{"formula": "CaLaRh5As2", "sg": "P4/mmm", "xc": "DFT-r2SCAN", "Ca-3d N(EF) per eV per Ca atom": 0.077, "La-5d N(EF) per eV per La atom": 0.20, "La-4f N(EF) per eV per La atom": 0.023, "Rh-4d N(EF) per eV per Rh atom": 0.52, "As-4s N(EF) per eV per As atom": 0.030, "As-4p N(EF) per eV per As atom": 0.16}
{"formula": "MnRh5S", "sg": "P4/mmm, #123", "xc": "DFT-r2SCAN", "Mn-3d N(EF) per eV per Mn atom": 0.51, "Rh-4d N(EF) per eV per Rh atom": 0.86, "S-3p N(EF) per eV per S atom": 0.16}
{"formula": "Ba5VN5", "sg": "C2/m, #12", "xc": "r2SCAN+rVV10", "Ba-5d N(EF) per eV per Ba atom": 0.038, "V-3d N(EF) per eV per V atom": 0.006, "N-2p N(EF) per eV per N atom": 0.15}
{"formula": "EuNiAl4Si2", "sg": "P4/mmm, #123", "xc": "DFT-r2SCAN", "Eu-5d N(EF) per eV per Eu atom": 0.26, "Eu-4f N(EF) per eV per Eu atom": 0.25, "Ni-3d N(EF) per eV per Ni atom": 0.14, "Al-3p N(EF) per eV per Al atom": 0.12, "Si-3p N(EF) per eV per Si atom": 0.20}
{"formula": "Sr2Ca6La", "sg": "P-6m2, #187", "xc": "DFT-r2SCAN", "Sr-4d N(EF) per eV per Sr atom": 0.67, "Ca-3d N(EF) per eV per Ca atom": 0.43, "La-5d N(EF) per eV per La atom": 0.60, "La-4f N(EF) per eV per La atom": 0.054}
{"formula": "Ti2TcRu", "sg": "Fm-3m, #225", "xc": "DFT-r2SCAN", "Ti-3d N(EF) per eV per Ti atom": 0.38, "Tc-4d N(EF) per eV per Tc atom": 0.79, "Ru-4d N(EF) per eV per Ru atom": 0.62}
{"formula": "BaMg2Ag4Al", "sg": "R-3m, #166", "xc": "DFT-r2SCAN", "Ba-5d N(EF) per eV per Ba atom": 1.30, "Ag-4d N(EF) per eV per Ag atom": 0.045, "Al-3p N(EF) per eV per Al atom": 0.80}
{"formula": "LaMg11Rh", "sg": "C2/m, #12", "xc": "DFT-r2SCAN", "La-5d N(EF) per eV per La atom": 1.74, "La-4f N(EF) per eV per La atom": 0.10, "Rh-4d N(EF) per eV per Rh atom": 0.62}
{"formula": "Sc3AsTe2", "sg": "C2/m, #12", "xc": "DFT-r2SCAN", "Sc-3d N(EF) per eV per Sc atom": 1.03, "As-4s N(EF) per eV per As atom": 0.004, "As-4p N(EF) per eV per As atom": 0.035, "Te-5s N(EF) per eV per Te atom": 0.004, "Te-5p N(EF) per eV per Te atom": 0.065}
{"formula": "FeNiIr6", "sg": "P4/mmm", "xc": "DFT-r2SCAN", "Fe-3d N(EF) per eV per Fe atom": 0.50, "Ni-3d N(EF) per eV per Ni atom": 1.10, "Ir-5d N(EF) per eV per Ir atom": 0.94}
{"formula": "La3PbC", "sg": "Pm-3m, #221", "xc": "DFT-r2SCAN", "La-5d N(EF) per eV per La atom": 0.64, "La-4f N(EF) per eV per La atom": 0.075, "Pb-6s N(EF) per eV per Pb atom": 0.008, "Pb-6p N(EF) per eV per Pb atom": 0.082, "C-2p N(EF) per eV per C atom": 0.14}
{"formula": "ScHfNiCu", "sg": "F-43m", "xc": "DFT-r2SCAN", "Sc-3d N(EF) per eV per Sc atom": 0.51, "Hf-5d N(EF) per eV per Hf atom": 0.86, "Ni-3d N(EF) per eV per Ni atom": 0.42, "Cu-3d N(EF) per eV per Cu atom": 0.11}
{"formula": "Mo2CuGa5", "sg": "P-4m2", "xc": "DFT-r2SCAN", "Mo-4d N(EF) per eV per Mo atom": 0.41, "Cu-3d N(EF) per eV per Cu atom": 0.039, "Ga-4s N(EF) per eV per Ga atom": 0.001, "Ga-4p N(EF) per eV per Ga atom": 0.016}
{"formula": "Hf2Co2Al", "sg": "Cmmm, #65", "xc": "DFT-r2SCAN", "Hf-5d N(EF) per eV per Hf atom": 0.53, "Co-3d N(EF) per eV per Co atom": 0.39, "Al-3p N(EF) per eV per Al atom": 0.28}
{"formula": "Ti2Nb3Mo4", "sg": "P-3m1, #164", "xc": "DFT-r2SCAN", "Ti-3d N(EF) per eV per Ti atom": 1.10, "Nb-4d N(EF) per eV per Nb atom": 0.72, "Mo-4d N(EF) per eV per Mo atom": 0.91}
{"formula": "RhPtSb", "sg": "F-43m, #216", "xc": "DFT-r2SCAN", "Rh-4d N(EF) per eV per Rh atom": 1.18, "Pt-5d N(EF) per eV per Pt atom": 0.53, "Sb-5s N(EF) per eV per Sb atom": 0.041, "Sb-5p N(EF) per eV per Sb atom": 0.47}
{"formula": "Ti4Ta2Zn3C3", "sg": "C2/c, #15", "xc": "DFT-r2SCAN", "Ti-3d N(EF) per eV per Ti atom": 0.73, "Ta-5d N(EF) per eV per Ta atom": 0.50, "Zn-3d N(EF) per eV per Zn atom": 0.018, "C-2p N(EF) per eV per C atom": 0.065}
{"formula": "ScPd7As2", "sg": "I4/mmm", "xc": "DFT-r2SCAN", "Sc-3d N(EF) per eV per Sc atom": 0.19, "Pd-4d N(EF) per eV per Pd atom": 0.29, "As-4s N(EF) per eV per As atom": 0.048, "As-4p N(EF) per eV per As atom": 0.54}
{"formula": "ZrTi3Pd12", "sg": "P4/mmm", "xc": "DFT-r2SCAN", "Zr-4d N(EF) per eV per Zr atom": 0.21, "Ti-3d N(EF) per eV per Ti atom": 1.14, "Pd-4d N(EF) per eV per Pd atom": 0.061}
{"formula": "lutetium nickel borocarbide", "sg": "I4/mmm, #139", "xc": "DFT-r2SCAN", "Lu-5d N(EF) per eV per Lu atom": 0.53, "Lu-4f N(EF) per eV per Lu atom": 0.006, "Ni-3d N(EF) per eV per Ni atom": 0.79, "B-2p N(EF) per eV per B atom": 0.26, "C-2p N(EF) per eV per C atom": 0.12}
{"formula": "Zr3MnRh2", "sg": "P4/mmm, #123", "xc": "DFT-r2SCAN", "Zr-4d N(EF) per eV per Zr atom": 0.69, "Mn-3d N(EF) per eV per Mn atom": 0.51, "Rh-4d N(EF) per eV per Rh atom": 0.50}
{"formula": "Ba2Pd6CuSi", "sg": "C2/m, #12", "xc": "DFT-r2SCAN", "Ba-5d N(EF) per eV per Ba atom": 0.22, "Pd-4d N(EF) per eV per Pd atom": 0.16, "Cu-3d N(EF) per eV per Cu atom": 0.095, "Si-3p N(EF) per eV per Si atom": 0.60}
{"formula": "WNiIr2", "sg": "Pmmm, #47", "xc": "DFT-r2SCAN", "W-5d N(EF) per eV per W atom": 0.48, "Ni-3d N(EF) per eV per Ni atom": 1.32, "Ir-5d N(EF) per eV per Ir atom": 0.67}
{"formula": "SrGa", "sg": "Cmcm", "xc": "DFT-r2SCAN", "Sr-4d N(EF) per eV per Sr atom": 0.57, "Ga-4s N(EF) per eV per Ga atom": 0.018, "Ga-4p N(EF) per eV per Ga atom": 0.89}
{"formula": "LaCoAl11", "sg": "C2/m, #12", "xc": "DFT-r2SCAN", "La-5d N(EF) per eV per La atom": 0.55, "La-4f N(EF) per eV per La atom": 0.17, "Co-3d N(EF) per eV per Co atom": 0.80, "Al-3p N(EF) per eV per Al atom": 0.22}
{"formula": "KYbS2", "sg": "R-3m, #166", "xc": "DFT-r2SCAN", "Yb-5d N(EF) per eV per Yb atom": 0.008, "Yb-4f N(EF) per eV per Yb atom": 1.37, "S-3p N(EF) per eV per S atom": 0.25}
{"formula": "BaMgAl", "sg": "Pnma, #62", "xc": "DFT-r2SCAN", "Ba-5d N(EF) per eV per Ba atom": 1.02, "Al-3p N(EF) per eV per Al atom": 1.68}
{"formula": "Rh4PtZn2Sn", "sg": "P4/mmm, #123", "xc": "DFT-r2SCAN", "Rh-4d N(EF) per eV per Rh atom": 0.67, "Pt-5d N(EF) per eV per Pt atom": 0.69, "Zn-3d N(EF) per eV per Zn atom": 0.009, "Sn-5s N(EF) per eV per Sn atom": 0.035, "Sn-5p N(EF) per eV per Sn atom": 0.090}
{"formula": "SrRh2Ga2", "sg": "I4/mmm, #139", "xc": "DFT-r2SCAN", "Sr-4d N(EF) per eV per Sr atom": 0.24, "Rh-4d N(EF) per eV per Rh atom": 0.18, "Ga-4s N(EF) per eV per Ga atom": 0.045, "Ga-4p N(EF) per eV per Ga atom": 0.25}
{"formula": "Cu2GeTeSe2", "sg": "Imm2, #44", "xc": "DFT-r2SCAN", "Cu-3d N(EF) per eV per Cu atom": 0.026, "Ge-4s N(EF) per eV per Ge atom": 0.009, "Ge-4p N(EF) per eV per Ge atom": 0.005, "Te-5s N(EF) per eV per Te atom": 0.002, "Te-5p N(EF) per eV per Te atom": 0.021, "Se-4p N(EF) per eV per Se atom": 0.031}
{"formula": "Cu2Au", "sg": "I4/mmm, #139", "xc": "DFT-r2SCAN", "Cu-3d N(EF) per eV per Cu atom": 0.10, "Au-5d N(EF) per eV per Au atom": 0.076}
{"formula": "Ti2Rh3Pd3", "sg": "Pmmm, #47", "xc": "DFT-r2SCAN", "Ti-3d N(EF) per eV per Ti atom": 0.42, "Rh-4d N(EF) per eV per Rh atom": 1.22, "Pd-4d N(EF) per eV per Pd atom": 0.69}